Q: What does HSE06 give for triclinic ordered In2Si0.5Ge1.5O7 in P1?
A: The average distance from Ge to its 4 nearest neighbors is 1.739 Å.